r2SCAN run on TiWCo5RuAl4 (Pmmm) (remark: another spin order may be lower) finished: net moment = 3.01 μB per formula unit
PBE+U run on Mn3CoTi2O8 (I212121) (remark: another spin order may be lower) finished: net magnetic moment per formula unit = 2.00 μB
r2SCAN run on Ni7Co (R-3m) (remark: another spin order may be lower) finished: net magnetic moment = 6.30 μB per formula unit
HSEsol run on BaZn2O3 (Immm) finished: total spin moment = 0.00 μB/formula unit
LDA run on MoCoSi (F-43m) finished: total spin moment per formula unit = 0.00 μB
r2SCAN run on SrLa2CoO5 (I4/mcm) finished: magnetic moment = 0.00 μB per formula unit
r2SCAN+rVV10 run on Co3Ni2Rh (Amm2) finished: total magnetic moment = 7.97 μB per formula unit
r2SCAN run on In2Ga3O7 (P63/mmc) finished: net moment per formula unit = 0.00 μB